Simulation summary

- monoclinic YCuIn [No. 12]: r2SCAN volume of the conventional unit cell 256.3 Å³, number of formula units Z 4
- rhombohedral Al₂SeS [No. 160]: PBE+D3 volume of the conventional unit cell (hexagonal axes) 281.7 Å³, number of atoms in the cell 12, volume per atom 23.48 Å³
- Rh2Ga2Ge [P-3m1]: AM05 volume of the conventional unit cell (Z = 1) 76.60 Å³, volume per atom 15.32 Å³
- trigonal Zr₆Ni₇Sn₆ [No. 156]: r2SCAN volume of the conventional unit cell (19 atoms) 347.9 Å³
- rhombohedral Au₂CuSn₃ [No. 167]: PBEsol volume of the conventional unit cell (hexagonal axes, Z = 6) 764.4 Å³
- hexagonal Mn₃O [No. 182]: r2SCAN (remark: not the ground state; doubtful) volume of the conventional unit cell (8 atoms) 109.4 Å³
- orthorhombic CsCa₃O [No. 63]: r2SCAN volume of the conventional unit cell (80 atoms) 3569 Å³, volume per atom 44.61 Å³
- NaLaTi2O6 [P4/mmm]: MACE-MPA-0 (machine-learned potential) volume of the conventional unit cell (Z = 1) 119.6 Å³
- orthorhombic LaMg₅Sn₂ [No. 71]: r2SCAN volume of the conventional unit cell 412.0 Å³, number of formula units Z 2
- tetragonal CaZn₂Al₂ [No. 129]: PBEsol volume of the conventional unit cell 188.6 Å³, number of formula units Z 2
- cubic NiAg₇ [No. 225]: r2SCAN volume of the conventional unit cell (32 atoms) 524.9 Å³
- hexagonal InMo₃N₅ [No. 189]: r2SCAN volume of the conventional unit cell 638.3 Å³, number of formula units Z 6
- VZrSSe3 [P3m1]: PBE+D3(BJ) volume of the conventional unit cell 125.5 Å³, number of formula units Z 1
- tetragonal LiMg₃Au₂ [No. 99]: r2SCAN volume of the conventional unit cell 106.5 Å³, number of atoms in the cell 6
- orthorhombic NaYLuF₇ [No. 38]: PET-MAD-S 1.6+D3(BJ) (machine-learned potential) volume of the conventional unit cell 321.0 Å³, number of atoms in the cell 20
- Pb2SnTiO6 [P4/mmm]: PET-OMAD-S (machine-learned potential) volume of the conventional unit cell (10 atoms) 127.9 Å³
- cubic HfN [No. 216]: PBE volume of the conventional unit cell (8 atoms) 118.5 Å³, volume per atom 14.81 Å³
- orthorhombic Sc₃Zr₂TiCo₆ [No. 65]: r2SCAN (remark: doubtful) volume of the conventional unit cell 373.0 Å³, number of formula units Z 2, volume per atom 15.54 Å³
- tetragonal K₂Ca₂SbBi [No. 99]: HISS+SOC volume of the conventional unit cell (Z = 1) 241.8 Å³, volume per atom 40.30 Å³
- tetragonal HfTa₃Cr₈ [No. 115]: r²SCAN-L volume of the conventional unit cell 166.2 Å³, number of atoms in the cell 12, volume per atom 13.85 Å³
- La2Bi7O14 [P1]: r2SCAN volume of the conventional unit cell (23 atoms) 413.1 Å³, volume per atom 17.96 Å³
- tetragonal YSc₄Al₂N₇ [No. 107]: r2SCAN volume of the conventional unit cell 315.2 Å³, number of formula units Z 2
- α-CsCl [No. 221]: PBE volume of the conventional unit cell 75.66 Å³, number of atoms in the cell 2, volume per atom 37.83 Å³
- monoclinic C₁₀H₈CaO₁₁Zn [No. 13]: r²SCAN+rVV10 volume of the conventional unit cell 596.4 Å³, number of atoms in the cell 62